First-principles data

LDA run on Sr2Ag2ZrS5 (010) (C2/m), 3.9 Å thin film finished: conduction band minimum below the vacuum level = 3.30 eV
r²SCAN+rVV10 run on C11H10Cl4N2Pd (P-1) finished: me* = 8.20 m0
r²SCAN+rVV10 run on C24H14O4 (P-1) finished: shortest C–H distance = 1.08 Å, shortest C–O distance = 1.21 Å, C–C nearest-neighbor distance = 1.39 Å
r²SCAN+rVV10 run on AgVP2S6 (P2/c) finished: average net Bader charge per Ag atom = 0.49 e, average net Bader charge per V atom = 1.53 e, average net Bader charge per P atom = 1.35 e, average net Bader charge per S atom = -0.79 e
HSE06 run on CrFe11Si4 (R-3m) finished: computed band-gap energy = 0.00 eV
r2SCAN run on Sc2(TeO3)3 (Pnma) finished: ⟨V_Bader⟩(Sc) = 8.7 Å3, ⟨V_Bader⟩(Te) = 16.8 Å3, ⟨V_Bader⟩(O) = 14.4 Å3
r2SCAN run on Ca2Pt3AgGa4 (P-4m2) finished: 11 component of the elastic stiffness tensor in Voigt notation = 117 GPa, 12 component of the elastic stiffness tensor in Voigt notation = 80.5 GPa, 13 component of the elastic stiffness tensor in Voigt notation = 105 GPa, 33 component of the elastic stiffness tensor in Voigt notation = 136 GPa, 44 component of the elastic stiffness tensor in Voigt notation = 29.4 GPa, 66 component of the elastic stiffness tensor in Voigt notation = 17.5 GPa
r²SCAN+rVV10 with HSE06 band edges run on BaYCuSe3 (Cmcm), missing selenium atom (VSe), 8f site at (0, 0.36, 0.56) (remark: further charges may be stable) finished: (2+/+) CTL above the VBM = 0.92 eV, (2+/+) CTL below the CBM = 0.86 eV, (+/0) CTL above the VBM = 1.16 eV, (+/0) CTL below the CBM = 0.62 eV
r2SCAN run on Sr2N2Cl (C2/c) finished: ΔEf = -1.38 eV per atom
HSE06 run on stibnite Sb2S3 (Pnma), S on Sb's site, site 4c at 0.03 0.25 0.17 (remark: further charges may be stable) finished: (+/−) CTL above the VBM = 0.63 eV, (+/−) CTL below the CBM = 1.21 eV
r²SCAN+rVV10 run on SrSe2 (Pnma) (remark: has imaginary modes) finished: lowest phonon frequency ω_min (imaginary shown as negative) = -29 cm-1, upper limit of the phonon spectrum = 205 cm-1
r2SCAN run on Hf3Au4Ge2 (P-62m) finished: ⟨V_Bader⟩(Hf) = 14.3 Å3, ⟨V_Bader⟩(Au) = 20.9 Å3, ⟨V_Bader⟩(Ge) = 18.8 Å3